Simulation summary

compound, space group, case, theory, remark, result, measured
amorphous C70Si19H11 at 2.460 g/cm³, -, -, r2SCAN+rVV10, a learned potential made the glass, vibrational entropy at 300 K 0.909 k_B per atom; zero-point energy 156 meV/atom, -
PdSnSb, F-43m, -, PBEsol+DMFT, -, electronic heat capacity coefficient γ 4.128 mJ/(mol K²), -
CoNi4, No. 12, -, PBEsol+DMFT, -, electronic heat capacity coefficient γ 106.80 mJ/(mol K²), -
Pd3In2, P63/mmc, -, r²SCAN, -, energy above hull 27 meV/atom; cohesive energy 3.98 eV/atom; states at Fermi level 0.26 per eV per atom; unenhanced Sommerfeld coefficient 3.05 mJ/(mol K²); density 9.78 g/cm³, -
PaMnFeP2, No. 119, -, r²SCAN, -, energy above hull 81 meV/atom; cohesive energy 5.03 eV/atom; states at Fermi level 0.40 per eV per atom; unenhanced Sommerfeld coefficient 4.75 mJ/(mol K²); density 9.59 g/cm³; formation energy with spin-orbit coupling -0.836 eV/atom, -
MgCo2SbO6, No. 146, -, r2SCAN+U, -, isochoric heat capacity (50 K) 14 J/(mol K); isochoric heat capacity (100 K) 56 J/(mol K); isochoric heat capacity (200 K) 135 J/(mol K); isochoric heat capacity (298 K) 181 J/(mol K); isochoric heat capacity (600 K) 228 J/(mol K); isochoric heat capacity (1000 K) 241 J/(mol K), -
Li5Pd4Pt, P-6m2, -, "r2SCAN, harmonic, at constant volume", -, harmonic heat capacity at 298 K by r2SCAN 220 J/(mol K), -
YBC, No. 12, -, r²SCAN, -, energy above hull 26 meV/atom; cohesive energy 6.56 eV/atom; states at Fermi level 0.21 per eV per atom; unenhanced Sommerfeld coefficient 1.47 mJ/(mol K²); density 4.39 g/cm³, -
CaFeRhAs2, No. 119, -, r²SCAN, -, energy above hull 69 meV/atom; cohesive energy 4.27 eV/atom; states at Fermi level 0.69 per eV per atom; unenhanced Sommerfeld coefficient 8.20 mJ/(mol K²); density 6.42 g/cm³, -
LaRhO3 (lanthanum rhodate), No. 62, -, r²SCAN, -, isochoric heat capacity (50 K) 17.0 J/(mol K); isochoric heat capacity (100 K) 44.5 J/(mol K); isochoric heat capacity (200 K) 81.5 J/(mol K); isochoric heat capacity (298 K) 100.0 J/(mol K); isochoric heat capacity (600 K) 117.5 J/(mol K); isochoric heat capacity (1000 K) 122.0 J/(mol K), -
V3GaC, No. 63, -, r²SCAN, -, vibrational entropy (50 K) 4.5 J/(mol K); vibrational entropy (100 K) 23.5 J/(mol K); vibrational entropy (200 K) 69.5 J/(mol K); vibrational entropy (298 K) 106.5 J/(mol K); vibrational entropy (600 K) 183.5 J/(mol K); vibrational entropy (1000 K) 244.5 J/(mol K), -
C54 titanium disilicide (TiSi2), No. 70, "double counting: fixed, bands: pbesol, kelvin: 600", PBEsol+DMFT at 600 K with a fixed double counting, -, "magnetic ions' share of the states at the poorer edge of the gap by DMFT, taken as 0 if there is no gap or a wide band sets it 0.00 %; electronic heat capacity coefficient by DMFT 2.94 mJ/(mol K²)", "TiSi2 (face-centred orthorhombic, Fddd): Sommerfeld coefficient 3.36 mJ/(mol K²) (single crystal, low-temperature heat capacity)"
ScFeNiGe2, No. 119, -, r²SCAN, -, energy above hull 93 meV/atom; cohesive energy 4.67 eV/atom; states at Fermi level 0.48 per eV per atom; unenhanced Sommerfeld coefficient 5.65 mJ/(mol K²); density 6.62 g/cm³, -
Mn4Fe2GeSi, No. 115, -, r²SCAN, -, energy above hull 45 meV/atom; cohesive energy 4.01 eV/atom; states at Fermi level 0.41 per eV per atom; unenhanced Sommerfeld coefficient 7.68 mJ/(mol K²); density 7.24 g/cm³, -
Bi5Al2O12, C2/m, -, r²SCAN, -, energy above hull 76 meV/atom; cohesive energy 4.44 eV/atom; states at Fermi level 0.30 per eV per atom; unenhanced Sommerfeld coefficient 13.7 mJ/(mol K²); density 8.57 g/cm³; formation energy with spin-orbit coupling -1.539 eV/atom, -
CaTi2O5, No. 55, -, r²SCAN, -, isochoric heat capacity (50 K) 15.2 J/(mol K); isochoric heat capacity (100 K) 53.6 J/(mol K); isochoric heat capacity (200 K) 116.0 J/(mol K); isochoric heat capacity (298 K) 149.6 J/(mol K); isochoric heat capacity (600 K) 184.0 J/(mol K); isochoric heat capacity (1000 K) 193.6 J/(mol K), -
Pd3Sn in which Fe and Ga respectively replace 5 of 15 Pd and 2 of 5 Sn atoms, -, -, r²SCAN, it fails the test of stability, volume change on forming from the elements -9.02 %; heat of formation -0.331 eV/atom; energy above competing phases 0.12 eV/atom, -
ZrTi2O, No. 65, -, PBEsol+DMFT, -, electronic heat capacity coefficient γ 7.452 mJ/(mol K²), -
MgCoGa, No. 107, -, PBEsol+DMFT, -, electronic heat capacity coefficient γ 15.675 mJ/(mol K²), -
NbRuGa, No. 189, -, r²SCAN, -, energy above hull 96 meV/atom; cohesive energy 5.63 eV/atom; states at Fermi level 0.44 per eV per atom; unenhanced Sommerfeld coefficient 3.15 mJ/(mol K²); density 9.45 g/cm³, -
Cs3ZnF6, No. 12, -, r²SCAN, -, energy above hull 6 meV/atom; cohesive energy 3.49 eV/atom; states at Fermi level 0.50 per eV per atom; unenhanced Sommerfeld coefficient 11.8 mJ/(mol K²); density 4.65 g/cm³, -
ScTiAg, No. 129, -, r²SCAN, -, energy above hull 60 meV/atom; cohesive energy 3.98 eV/atom; states at Fermi level 0.77 per eV per atom; unenhanced Sommerfeld coefficient 5.43 mJ/(mol K²); density 5.74 g/cm³, -
Y2MnCo3, No. 194, -, r²SCAN, -, energy above hull 74 meV/atom; cohesive energy 4.35 eV/atom; states at Fermi level 0.71 per eV per atom; unenhanced Sommerfeld coefficient 10.02 mJ/(mol K²); density 6.90 g/cm³, -
Sr2FeO3, No. 71, -, r2SCAN+U, -, vibrational entropy (50 K) 9.0 J/(mol K); vibrational entropy (100 K) 39.0 J/(mol K); vibrational entropy (200 K) 101.4 J/(mol K); vibrational entropy (298 K) 150.0 J/(mol K); vibrational entropy (600 K) 246.6 J/(mol K); vibrational entropy (1000 K) 321.0 J/(mol K), -
V4CrIr5, P4/mmm, "(110) surface, 7.6 Å film", PBEsol+DMFT, -, electronic heat capacity coefficient γ 48.03 mJ/(mol K²), -
SrAgGaGe2, No. 119, -, r²SCAN, -, energy above hull 46 meV/atom; cohesive energy 3.40 eV/atom; states at Fermi level 0.18 per eV per atom; unenhanced Sommerfeld coefficient 2.15 mJ/(mol K²); density 6.30 g/cm³, -
KAuS, No. 63, -, r2SCAN+rVV10, -, vibrational entropy (50 K) 26.7 J/(mol K); vibrational entropy (100 K) 57.3 J/(mol K); vibrational entropy (200 K) 99.0 J/(mol K); vibrational entropy (298 K) 126.3 J/(mol K); vibrational entropy (600 K) 177.0 J/(mol K); vibrational entropy (1000 K) 214.8 J/(mol K), -
La3BiO7, No. 63, -, r²SCAN, -, isochoric heat capacity (50 K) 50 J/(mol K); isochoric heat capacity (100 K) 116 J/(mol K); isochoric heat capacity (200 K) 196 J/(mol K); isochoric heat capacity (298 K) 230 J/(mol K); isochoric heat capacity (600 K) 262 J/(mol K); isochoric heat capacity (1000 K) 270 J/(mol K), -
YCuSeS, No. 156, -, r²SCAN, -, vibrational entropy (50 K) 16.0 J/(mol K); vibrational entropy (100 K) 49.6 J/(mol K); vibrational entropy (200 K) 103.2 J/(mol K); vibrational entropy (298 K) 139.6 J/(mol K); vibrational entropy (600 K) 207.2 J/(mol K); vibrational entropy (1000 K) 257.6 J/(mol K), -
La4Bi3Te, No. 139, -, r2SCAN+rVV10, -, energy above hull 0.0 meV/atom; cohesive energy 4.85 eV/atom; states at Fermi level 0.30 per eV per atom; unenhanced Sommerfeld coefficient 5.68 mJ/(mol K²); density 7.62 g/cm³; formation energy with spin-orbit coupling -1.453 eV/atom, -
CaMg5Sb4, No. 164, -, r2SCAN+rVV10, -, isochoric heat capacity (50 K) 84 J/(mol K); isochoric heat capacity (100 K) 164 J/(mol K); isochoric heat capacity (200 K) 221 J/(mol K); isochoric heat capacity (298 K) 236 J/(mol K); isochoric heat capacity (600 K) 246 J/(mol K); isochoric heat capacity (1000 K) 248 J/(mol K), -
defect chalcopyrite cadmium gallium selenide (CdGa2Se4), -, -, r2SCAN+rVV10, -, vibrational entropy (50 K) 39.2 J/(mol K); vibrational entropy (100 K) 101.5 J/(mol K); vibrational entropy (200 K) 197.4 J/(mol K); vibrational entropy (298 K) 261.8 J/(mol K); vibrational entropy (600 K) 380.1 J/(mol K); vibrational entropy (1000 K) 468.3 J/(mol K), -